DFT results

1. Ti6Ga2N (I4/mmm, #139): r²SCAN states at the Fermi level per eV per atom of its element (Ti 3d) 0.88, states at the Fermi level per eV per atom of its element (Ga 4s) 0.007, states at the Fermi level per eV per atom of its element (Ga 4p) 0.090, states at the Fermi level per eV per atom of its element (N 2p) 0.091
2. Ta2Nb3W (Cmmm): r²SCAN states at the Fermi level per eV per atom of its element (Ta 5d) 1.11, states at the Fermi level per eV per atom of its element (Nb 4d) 1.00, states at the Fermi level per eV per atom of its element (W 5d) 0.77
3. Ag3SiS4 (Pmn2_1, #31): r²SCAN states at the Fermi level per eV per atom of its element (Ag 4d) 0.51, states at the Fermi level per eV per atom of its element (Si 3p) 0.041, states at the Fermi level per eV per atom of its element (S 3p) 0.94
4. Mo3Ni2N (P4132): r²SCAN states at the Fermi level per eV per atom of its element (Mo 4d) 0.39, states at the Fermi level per eV per atom of its element (Ni 3d) 0.45, states at the Fermi level per eV per atom of its element (N 2p) 0.089
5. Ba2Ga7Ge (P-4m2, #115): r²SCAN states at the Fermi level per eV per atom of its element (Ba 5d) 0.16, states at the Fermi level per eV per atom of its element (Ga 4s) 0.038, states at the Fermi level per eV per atom of its element (Ga 4p) 0.20, states at the Fermi level per eV per atom of its element (Ge 4s) 0.073, states at the Fermi level per eV per atom of its element (Ge 4p) 0.23
6. Ta3Mn (Immm, #71): r²SCAN states at the Fermi level per eV per atom of its element (Ta 5d) 0.56, states at the Fermi level per eV per atom of its element (Mn 3d) 0.37
7. Rb2Cu3InF12 (C2/m): r²SCAN states at the Fermi level per eV per atom of its element (Cu 3d) 0.28, states at the Fermi level per eV per atom of its element (In 5s) 0.003, states at the Fermi level per eV per atom of its element (In 5p) 0.001, states at the Fermi level per eV per atom of its element (F 2p) 0.032
8. YPd7Cu5 (Imm2, #44): r²SCAN states at the Fermi level per eV per atom of its element (Y 4d) 0.27, states at the Fermi level per eV per atom of its element (Pd 4d) 0.21, states at the Fermi level per eV per atom of its element (Cu 3d) 0.088
9. InGaTe (P3m1, #156): r2SCAN+rVV10 states at the Fermi level per eV per atom of its element (In 5s) 0.088, states at the Fermi level per eV per atom of its element (In 5p) 0.27, states at the Fermi level per eV per atom of its element (Ga 4s) 0.11, states at the Fermi level per eV per atom of its element (Ga 4p) 0.21, states at the Fermi level per eV per atom of its element (Te 5s) 0.038, states at the Fermi level per eV per atom of its element (Te 5p) 0.14
10. CaLa2N (R-3m, #166): r2SCAN+rVV10 states at the Fermi level per eV per atom of its element (Ca 3d) 0.70, states at the Fermi level per eV per atom of its element (La 5d) 0.75, states at the Fermi level per eV per atom of its element (La 4f) 0.094, states at the Fermi level per eV per atom of its element (N 2p) 0.18
11. K5BaZrAs4 (Cc, #9): r2SCAN+rVV10 states at the Fermi level per eV per atom of its element (Ba 5d) 0.23, states at the Fermi level per eV per atom of its element (Zr 4d) 0.059, states at the Fermi level per eV per atom of its element (As 4s) 0.002, states at the Fermi level per eV per atom of its element (As 4p) 1.67
12. Y3Cu2In3 (P-62m): r²SCAN states at the Fermi level per eV per atom of its element (Y 4d) 0.75, states at the Fermi level per eV per atom of its element (Cu 3d) 0.084, states at the Fermi level per eV per atom of its element (In 5s) 0.031, states at the Fermi level per eV per atom of its element (In 5p) 0.37
13. BiSc3Te2 (I4/mmm): r2SCAN+rVV10 states at the Fermi level per eV per atom of its element (Bi 6s) 0.005, states at the Fermi level per eV per atom of its element (Bi 6p) 0.084, states at the Fermi level per eV per atom of its element (Sc 3d) 1.07, states at the Fermi level per eV per atom of its element (Te 5s) 0.006, states at the Fermi level per eV per atom of its element (Te 5p) 0.062
14. La2VIr3P4 (P-4m2, #115): r²SCAN states at the Fermi level per eV per atom of its element (La 5d) 0.38, states at the Fermi level per eV per atom of its element (La 4f) 0.070, states at the Fermi level per eV per atom of its element (V 3d) 0.85, states at the Fermi level per eV per atom of its element (Ir 5d) 0.28, states at the Fermi level per eV per atom of its element (P 3p) 0.17
15. Ca2Au3In5 (Cmc2_1, #36): r²SCAN states at the Fermi level per eV per atom of its element (Ca 3d) 0.39, states at the Fermi level per eV per atom of its element (Au 5d) 0.073, states at the Fermi level per eV per atom of its element (In 5s) 0.073, states at the Fermi level per eV per atom of its element (In 5p) 0.44
16. ordered SrZn2Sn0.5Si1.5 (P-4m2, #115): r²SCAN states at the Fermi level per eV per atom of its element (Sr 4d) 0.093, states at the Fermi level per eV per atom of its element (Zn 3d) 0.008, states at the Fermi level per eV per atom of its element (Sn 5s) 0.038, states at the Fermi level per eV per atom of its element (Sn 5p) 0.26, states at the Fermi level per eV per atom of its element (Si 3p) 0.24
17. NaAg2MnBr6 (R3, #146): r2SCAN+U+rVV10 states at the Fermi level per eV per atom of its element (Ag 4d) 0.82, states at the Fermi level per eV per atom of its element (Mn 3d) 0.064, states at the Fermi level per eV per atom of its element (Br 4p) 0.57
18. Ti3C (Immm, #71): r²SCAN states at the Fermi level per eV per atom of its element (Ti 3d) 1.06, states at the Fermi level per eV per atom of its element (C 2p) 0.10
19. Sc4CoAu3 (P4/mmm, #123): r²SCAN states at the Fermi level per eV per atom of its element (Sc 3d) 0.60, states at the Fermi level per eV per atom of its element (Co 3d) 0.18, states at the Fermi level per eV per atom of its element (Au 5d) 0.084
20. SnBiP (C2/m, #12): r2SCAN+rVV10 states at the Fermi level per eV per atom of its element (Sn 5s) 0.12, states at the Fermi level per eV per atom of its element (Sn 5p) 0.29, states at the Fermi level per eV per atom of its element (Bi 6s) 0.043, states at the Fermi level per eV per atom of its element (Bi 6p) 0.51, states at the Fermi level per eV per atom of its element (P 3p) 0.18
21. La6Ir3Ga (P2_1/m, #11): r²SCAN states at the Fermi level per eV per atom of its element (La 5d) 0.61, states at the Fermi level per eV per atom of its element (La 4f) 0.061, states at the Fermi level per eV per atom of its element (Ir 5d) 0.094, states at the Fermi level per eV per atom of its element (Ga 4s) 0.017, states at the Fermi level per eV per atom of its element (Ga 4p) 0.65
22. Ca3Zn2Sn7 (P2/m): r²SCAN states at the Fermi level per eV per atom of its element (Ca 3d) 0.27, states at the Fermi level per eV per atom of its element (Zn 3d) 0.012, states at the Fermi level per eV per atom of its element (Sn 5s) 0.064, states at the Fermi level per eV per atom of its element (Sn 5p) 0.37
23. hexagonal Ce2Ni7: r²SCAN states at the Fermi level per eV per atom of its element (Ce 5d) 0.53, states at the Fermi level per eV per atom of its element (Ce 4f) 1.47, states at the Fermi level per eV per atom of its element (Ni 3d) 0.69
24. V3C (Cmcm, #63): r²SCAN states at the Fermi level per eV per atom of its element (V 3d) 0.57, states at the Fermi level per eV per atom of its element (C 2p) 0.038